DFT-r2SCAN gives monoclinic BaMg₃GeN₄ (Cm) a unit cell volume (Z = 2) of 245.9 Å³.
DFT-r2SCAN predicts that monoclinic CsSeO₃ (P2₁/m) has a unit cell volume of 475.8 Å³ and a number of atoms in the cell of 20.
MS2 gives cubic Cs₂TeI₆ (Fm3̄m) a unit cell volume of 1674 Å³, a number of atoms in the cell of 36 and a volume per atom of 46.51 Å³.
DFT-r2SCAN gives monoclinic Zr₃ZnGa₃ (C2/m) a unit cell volume (28 atoms) of 513.2 Å³ and a volume per atom of 18.33 Å³.
DFT-PBEsol predicts that Li2CuSn2 (I41/amd) has a unit cell volume (20 atoms) of 369.0 Å³ and a volume per atom of 18.45 Å³.
GAM gives trigonal RbNaZn₂P₂ (P3̄m1) a unit cell volume of 144.1 Å³ and a number of formula units Z of 1.
DFT-r2SCAN gives SrBeSiO4 (P63) a unit cell volume of 168.4 Å³ and a number of formula units Z of 2.
rVV10 gives monoclinic C₆H₆N₂OTe₂ (P2₁) a unit cell volume (34 atoms) of 417.7 Å³.
r2SCAN+rVV10 predicts that monoclinic C₁₃H₁₉NO₄S (P2₁) has a unit cell volume of 618.6 Å³ and a number of atoms in the cell of 76.
DFT-PBE predicts that hexagonal Os₃Ir (P6₃/mmc) has a unit cell volume (Z = 2) of 114.5 Å³.
DFT-r2SCAN predicts that LiC6 (P6/mmm) has a unit cell volume (Z = 1) of 59.15 Å³.
DFT-r2SCAN predicts that Cs2CaMgBi2 (P-4m2) has a unit cell volume of 252.2 Å³, a number of atoms in the cell of 6 and a volume per atom of 42.03 Å³.
MS2 predicts that hexagonal WMo₃N₄ (P6̄m2) has a unit cell volume of 79.99 Å³ and a number of formula units Z of 1.
DFT-HSE06 predicts that orthorhombic Hg₂AlPSe₂ (Cmc2₁) has a unit cell volume (24 atoms) of 621.1 Å³ and a volume per atom of 25.88 Å³.
rev-vdW-DF2 predicts that monoclinic PbGeO₂ (Cm) has a unit cell volume (Z = 4) of 280.4 Å³.
PBE+D3 predicts that hexagonal AgGa (P6̄m2) has a unit cell volume (2 atoms) of 33.74 Å³.
r2SCAN+SOC gives Hf2Ta2CN2 (Imm2) a unit cell volume (Z = 2) of 177.6 Å³.
r2SCAN+rVV10 predicts that tetragonal RbAgS₂ (P4/mbm) has a unit cell volume of 208.0 Å³, a number of atoms in the cell of 8 and a volume per atom of 26.00 Å³.
DFT-r2SCAN gives rhombohedral Fe₂Co₃NiGaSi (R3m) a unit cell volume (hexagonal axes) of 272.9 Å³ and a number of atoms in the cell of 24.
GFN1-xTB (tight binding) predicts that monoclinic InAl₃P₃Sb (Pm) has a unit cell volume of 184.8 Å³ and a number of formula units Z of 1.
SevenNet-l3i5+D3(BJ) (machine-learned potential) predicts that orthorhombic ScInAlN₃ (Imm2) has a unit cell volume (12 atoms) of 129.7 Å³.
DFT-PBEsol predicts that tetragonal NiPdAu₂Sn₈ (I4/mmm) has a unit cell volume (Z = 2) of 549.5 Å³.
DFT-r2SCAN gives trigonal InGaAlP₃ (P3m1) a unit cell volume (6 atoms) of 132.5 Å³ and a volume per atom of 22.08 Å³.
SevenNet-0 (machine-learned potential) predicts that tetragonal ReInAl₂ (I4/mmm) has a unit cell volume (8 atoms) of 129.1 Å³.
r2SCAN+rVV10 predicts that orthorhombic LiSiON (Pca2₁) has a unit cell volume of 154.9 Å³, a number of atoms in the cell of 16 and a volume per atom of 9.680 Å³.
DFT-r2SCAN predicts that orthorhombic Ti(SO₄)(OH)₂ (Pnma) has a unit cell volume (40 atoms) of 439.2 Å³.
DFT-r2SCAN predicts that ScCo2Si2 (I4/mmm) has a unit cell volume (10 atoms) of 133.9 Å³ and a volume per atom of 13.39 Å³.
DFT-r2SCAN predicts that trigonal Te (P3₁21) has a unit cell volume of 108.5 Å³, a number of atoms in the cell of 3 and a volume per atom of 36.16 Å³.
DFT-r2SCAN gives InGa5Sb3BiAs2 (Pm) a unit cell volume (12 atoms) of 338.2 Å³.
TM predicts that Ag2CdSiSTe3 (Cm) has a unit cell volume of 442.6 Å³ and a number of formula units Z of 2.
PET-OMAD-S (machine-learned potential) predicts that trigonal Na₂CdSe₂ (P3m1) has a unit cell volume (Z = 1) of 123.5 Å³.
DFT-r2SCAN gives tetragonal Pt₂CuGe (I4/mmm) a unit cell volume (Z = 2) of 113.5 Å³.